Simulation summary

* Co5 Rh3 in No. 25: PBEsol conventional cell volume (Z = 1) 93.71 Å³, volume per atom 11.71 Å³